Simulation summary

formula & symmetry & system & theory & cleavage energy E$_{cl}$ [J/m^2] \\
\hline
ordered Bi$_{2}$S$_{0.5}$Se$_{0.5}$Te$_{2}$ & C2/m, no. 12 & sheet, layer number N = 1 & PET-OMAD-S+D3(BJ) (machine-learned potential) & 0.7 \\
2H-TaS$_{2}$ & - & sheet, layer number N = 1 & PBE+D3(BJ) & 0.6 \\
SnMoS$_{2}$Se$_{2}$ & Pm, no. 6 & sheet, layer number N = 1 & r2SCAN+rVV10 & 0.4 \\
SnSSe & P6$_{3}$mc, no. 186 & sheet, layer number N = 1 & PBE+D3(BJ) & 0.3 \\